First-principles data

| crystal | space group | system | method | remark | result |
|---|---|---|---|---|---|
| monoclinic C14H26N2O8 | C2 | - | r²SCAN+rVV10 | - | hole effective mass at 32° from the normal to the ab plane 4.5 m0; mh* along b 9.3 m0; hole mass along an axis tilted 19° from [10−1] 20 m0 |
| cubic ordered Ga0.75Al0.25P | P-43m | P on the Al site (PAl) | r²SCAN with HSE06 band edges | - | trap level Et − Ev (+2/+1) 1.17 eV; trap depth Ec − Et (+2/+1) 1.12 eV; trap level Et − Ev (+1/0) 1.41 eV; trap depth Ec − Et (+1/0) 0.89 eV; trap level Et − Ev (0/-1) 2.09 eV; trap depth Ec − Et (0/-1) 0.21 eV |
| monoclinic BiRuS | P2_1/c | - | r2SCAN | - | C44 73.1 GPa; C55 72.9 GPa; C66 90.6 GPa; C15 9.6 GPa; C25 -18.2 GPa; C35 -6.1 GPa |
| TeSO4 | Cc | - | r2SCAN | signs depend on the cell's orientation | r23 Pockels coefficient -2.74 pm/V; r62 Pockels coefficient -0.91 pm/V; r42 Pockels coefficient -0.80 pm/V; r33 Pockels coefficient 0.45 pm/V |
| chalcopyrite BCuS2 | - | - | r2SCAN | - | K/G 1.77; longitudinal speed of sound 7.26 km s⁻¹; shear-wave speed cs 4.12 km s⁻¹; Debye-averaged speed of sound 4.58 km s⁻¹; TD 565 K; κph,min 1.5 W/m-K |
| monoclinic Li2C5O5·2H2O | C2/c | - | r²SCAN+rVV10 | - | bulk modulus B 32 GPa |
| Ca2N on AlGaAs2(110) | - | - | r2SCAN | - | specific interface energy γi -0.27 J m-2 |
| Ba3Ti2NbO9 | P-3m1 | - | r²SCAN+U | - | Ba-5d N(EF) per eV per Ba atom 0.020; Ti-3d N(EF) per eV per Ti atom 0.86; Nb-4d N(EF) per eV per Nb atom 0.54; O-2p N(EF) per eV per O atom 0.019 |
| cubic CeO2(110)/cubic PrN(100) heterojunction | - | - | r²SCAN+rVV10 with HSE06 band edges | 4f levels left out | valence band step from PrN to CeO2 -2.49 eV; conduction band step from PrN to CeO2 0.568 eV |
| orthorhombic Ag3O4V | Pmn2_1 | - | r2SCAN | - | mh* along b 1.6 m0; hole effective mass along [100] 3.9 m0; hole eff. mass (c direction) 11 m0 |
| tetragonal Cu2SbY5 | I4/mcm | - | r2SCAN | - | ρλ along the worst axis 27.9 ×10⁻¹⁶ Ω m² |
| olivine Fe2S4Si | - | - | r2SCAN | - | ⟨V_Bader⟩(Fe) 11.1 Å^3; ⟨V_Bader⟩(Si) 5.9 Å^3; ⟨V_Bader⟩(S) 24.8 Å^3 |
| triclinic Ac2FeNpO8 | P-1 | - | r²SCAN+U | - | effective density of states for holes at room temperature 3.6e+20 cm^-3; splitting between the top valence band and the next same-spin band 0.03 eV; energy distance to the opposite-spin VBM 0.09 eV |
| orthorhombic Ag3AuLa6 | Amm2 | - | r2SCAN | - | formation energy from the elements -0.32 eV atom⁻¹ |
| Nb2Co2GaBi | I-42d | at 300 K | r2SCAN | - | frequency ω at which the normalized cumulative κL reaches 50% 69 cm⁻¹; frequency ω at which the normalized cumulative κL reaches 90% 164 cm⁻¹ |
| tetragonal AgPt2Sn | P4/mmm | - | r2SCAN | - | absorption cross section per particle volume (C_abs/V) for a small sphere immersed in water, 400 to 700 nm 15 μm²/μm³; absorption cross section per particle volume (C_abs/V) for a small sphere immersed in water, 700 to 1350 nm 6.3 μm²/μm³ |
| YNi4Si | Cmmm | - | r2SCAN | - | absorption cross section per particle volume (C_abs/V) for a small sphere immersed in water, 400 to 700 nm 22 μm²/μm³; absorption cross section per particle volume (C_abs/V) for a small sphere immersed in water, 700 to 1350 nm 4.3 μm²/μm³ |
| orthorhombic AlCoMg14O16 | Pmmm | - | r²SCAN+U | - | energy above hull (E_hull) 62 meV atom⁻¹; density 3.82 g/cm3 |
| tetragonal Ca2CrNbO6 | I4/m | - | r²SCAN+U | - | net magnetization 0.00 μ_B/atom |
| orthorhombic PdPtS2 | Pmna | at T = 600 K | r2SCAN | - | phonon frequency below which 50% of the heat is carried for a grain size of 100 nm 72 cm⁻¹; phonon frequency below which 90% of the heat is carried for a grain size of 100 nm 156 cm⁻¹ |
| layered LiO2Rh | R-3m | - | HSE06 | - | calculated electronic band gap 3.36 eV |
| monoclinic AlAu2Ca2 | C2/m | - | r2SCAN | - | Fermi-level DOS including spin-orbit effects 0.58 per eV per atom |
| monoclinic ordered Hf0.25Ti0.75Se2 | C2/m | under biaxial strain of +1.5% in the (001) plane | TPSS | - | calculated electronic band gap 0.00 eV |
| monoclinic CrNbSSe4 | P2_1/m | - | r²SCAN+rVV10 | - | density of states at the Fermi level 0.26 per eV per atom |
| La4ScAg5 | P4/mmm | - | r2SCAN | - | density 7.27 g/cm3 |
| trigonal Ni3O9Sr4 | P321 | - | r²SCAN+U | the magnetic order is undecided | largest atomic magnetic moment 1.69 μB; magnetic polarization J 0.04 T; min(E_non-FM) − EFM 0.0 meV per magnetic atom |
| monoclinic O4PbZr | P2/c | - | AFQMC on cohesion (with the RPA's size correction) | - | AFQMC atomization energy per atom 5.81 eV atom⁻¹; ratio of the correlation contribution to the total cohesive energy 41 % |
| η-Mn3N2 | - | - | r²SCAN with spin-orbit coupling, self-consistent | - | magnetic anisotropy energy density K calculated self-consistently with r²SCAN -1.58 MJ/m³; magnetocrystalline anisotropy energy per magnetic site in r2SCAN with self-consistent spin-orbit coupling -0.174 meV |
| hexagonal ordered W0.5Mo0.5S2 | P-6m2 | - | r²SCAN+SOC | The undoped crystal's own electrons and holes change the coefficient by 10 μV/K or more up to 10¹⁸ per cm³ at 900 K, and the second set's often at heavier doping and lower temperature too. Those values hang on the gap, and on giving electrons and holes the same relaxation time. r2SCAN usually makes a gap too narrow. HSE06 gives these bands a gap of 1.34 eV | Seebeck coefficient along a at zero doping and T = 600 K -143 μV/K; Seebeck coefficient along a at zero doping and T = 900 K -68 μV/K; thermopower S (undoped, c direction, 600 K) 239 μV/K |
| trigonal Hf2NbS8Zr | P3m1 | substitutional P impurity at the S site (PS) (site 1 of 8), sublattice concentration 1/24 | r²SCAN+D3(BJ) | - | unit cell dimension a 3.581 angstrom; lattice parameter c 23.20 angstrom; ⟨d⟩ from the doped site to its 3 NNs 2.562 angstrom; change in average atomic volume -0.960 % |
| monoclinic NiO6RuSr(021) slab | C2 | top layer O, then 2 O, from the bulk band edges | HSE06 | - | surface ionisation energy 7.74 eV |
| Ag3In(AsO4)2 | C2/m | - | r2SCAN | - | energy above hull (E_hull) 10 meV atom⁻¹; E_coh 3.93 eV atom⁻¹; density 6.31 g/cm3 |